Calculations on Cd₂Cs₂IBr₅ in I422, no. 97 with r2SCAN+rVV10 yield a hole mass in the heaviest direction of 2.76 mₑ, a holes' distance to the next band at their edge of 0.03 eV, an electrons' least distance to the next band, among the states near their edge of 3.74 eV, a holes' least distance to the next band, among the states near their edge of 0.00 eV, a distance from the electrons' edge to the other spin's of 0.00 eV and a distance from the holes' edge to the other spin's of 0.00 eV.
With r2SCAN+rVV10, we obtain for defect chalcopyrite HgGa2S4 in I-4 a hole mass in the heaviest direction of 1.13 mₑ, a holes' distance to the next band at their edge of 0.00 eV, an electrons' least distance to the next band, among the states near their edge of 1.74 eV and a least vertical distance from the holes' band to the next, near its edge of 0.00 eV.
With r2SCAN+rVV10, we obtain for spinel Sc₂MgTe₄ a hole mass in the heaviest direction of 0.57 mₑ, a holes' distance to the next band at their edge of 0.00 eV, an electrons' least distance to the next band, among the states near their edge of 0.34 eV, a holes' least distance to the next band, among the states near their edge of 0.00 eV and a complexity factor of the electrons of 0.9.
With DFT-r2SCAN, we obtain for BiMg₄LiSb₂ in R3̄m, no. 166 a hole mass in the heaviest direction of 1.25 mₑ, a density-of-states mass of the holes of 0.60 mₑ, a holes' distance to the next band at their edge of 0.14 eV, a holes' least distance to the next band, among the states near their edge of 0.06 eV and a complexity factor of the electrons of 7.2.
Calculations on pyrite-type CdO₂ with r2SCAN+rVV10 yield a hole mass in the heaviest direction of 1.21 mₑ, a holes' distance to the next band at their edge of 0.00 eV, an electrons' least distance to the next band, among the states near their edge of 1.07 eV, a holes' least distance to the next band, among the states near their edge of 0.00 eV, a distance from the electrons' edge to the other spin's of 0.00 eV and a distance from the holes' edge to the other spin's of 0.00 eV.
Calculations on Sb₄As₃O₁₆P in P2₁/m, no. 11 with DFT-r2SCAN yield a hole mass in the heaviest direction of 6.90 mₑ, a holes' distance to the next band at their edge of 0.02 eV, an electrons' least distance to the next band, among the states near their edge of 0.00 eV, a holes' least distance to the next band, among the states near their edge of 0.00 eV, a distance from the electrons' edge to the other spin's of 0.00 eV and a distance from the holes' edge to the other spin's of 0.00 eV.
With DFT-r2SCAN, we obtain for AuCl in I41/amd a hole mass in the heaviest direction of 1.93 mₑ, a holes' distance to the next band at their edge of 0.66 eV, an electrons' least distance to the next band, among the states near their edge of 0.04 eV, a holes' least distance to the next band, among the states near their edge of 0.57 eV, a greatest mass of either carrier in any direction in r2SCAN of 1.93 mₑ and a greater of the two carriers' density-of-states masses in r2SCAN of 0.91 mₑ.
Calculations on B8 BaO with DFT-r2SCAN yield a hole mass in the heaviest direction of 1.80 mₑ, a holes' distance to the next band at their edge of 0.92 eV, an electrons' least distance to the next band, among the states near their edge of 2.28 eV and a holes' least distance to the next band, among the states near their edge of 0.00 eV.
Calculations on Al₂TeO₆ in P4₂/mnm, no. 136 with DFT-r2SCAN yield a hole mass in the heaviest direction of 1.78 mₑ, a holes' distance to the next band at their edge of 0.84 eV, an electrons' least distance to the next band, among the states near their edge of 0.75 eV, a holes' least distance to the next band, among the states near their edge of 0.50 eV, a distance from the electrons' edge to the other spin's of 0.00 eV and a distance from the holes' edge to the other spin's of 0.00 eV.
Calculations on RhI₂Cl in C2/m, no. 12 with r2SCAN+rVV10 yield a hole mass in the heaviest direction of 3.08 mₑ, a holes' distance to the next band at their edge of 0.53 eV, an electrons' least distance to the next band, among the states near their edge of 0.18 eV, a holes' least distance to the next band, among the states near their edge of 0.28 eV, an electron mass in the lightest direction within the layers of 1.08 mₑ and a ratio of the heaviest to the lightest electron mass within the layers of 1.3.
With DFT-r2SCAN, we obtain for ordered Ga₁.₅Al₀.₅O₃ in R3, no. 146 a hole mass in the heaviest direction of 2.35 mₑ, a holes' distance to the next band at their edge of 0.21 eV, an electrons' least distance to the next band, among the states near their edge of 3.41 eV and a holes' least distance to the next band, among the states near their edge of 0.06 eV.
With DFT-r2SCAN, we obtain for NiCr2Se2S2 in C2/m a hole mass in the heaviest direction of 2.64 mₑ, a holes' distance to the next band at their edge of 0.56 eV, an electrons' least distance to the next band, among the states near their edge of 0.17 eV and a holes' least distance to the next band, among the states near their edge of 0.34 eV.
Calculations on Sc₂SrTe₄ in P2/m, no. 10 with r2SCAN+rVV10 yield a hole mass in the heaviest direction of 1.53 mₑ, a holes' distance to the next band at their edge of 0.12 eV, an electrons' least distance to the next band, among the states near their edge of 0.75 eV and a holes' least distance to the next band, among the states near their edge of 0.08 eV.
With DFT-r2SCAN, we obtain for CdCa₂P₂ in Cmc2₁, no. 36 a hole mass in the heaviest direction of 1.55 mₑ, a holes' distance to the next band at their edge of 0.15 eV, an electrons' least distance to the next band, among the states near their edge of 0.00 eV, a holes' least distance to the next band, among the states near their edge of 0.09 eV and a mean mass of the heavier carrier of 0.51 mₑ.
Calculations on AlCmO₃ in R3̄c, no. 167 with DFT-r2SCAN yield a hole mass in the heaviest direction of 2.28 mₑ, a density-of-states mass of the holes of 9.38 mₑ, a holes' distance to the next band at their edge of 0.77 eV and a holes' least distance to the next band, among the states near their edge of 0.01 eV.
Calculations on SnLi₂O₂ in P2₁/m, no. 11 with DFT-r2SCAN yield a hole mass in the heaviest direction of 2.48 mₑ, a holes' distance to the next band at their edge of 1.21 eV, an electrons' least distance to the next band, among the states near their edge of 0.00 eV, a holes' least distance to the next band, among the states near their edge of 0.63 eV, an electron mass in the lightest direction within the layers in r2SCAN of 0.28 mₑ and a ratio of the heaviest to the lightest electron mass within the layers in r2SCAN of 2.8.